Computed values

At the r2SCAN meta-GGA level, Nb<sub>2</sub>Pd<sub>9</sub>Pt (space group P4/mmm) shows a states at the Fermi level of 0.34 per eV per atom.